| Crystal | System | Theory | Total (electronic + ionic) dielectric constant passed to AMSET | ħω_po [meV] |
|---|---|---|---|---|
| indium phosphide (InP) | temperature: 600, bands: hse06, carriers: holes, doping: 19 | phonons at Γ and the response to a field (r²SCAN) | 12.7 | 42 |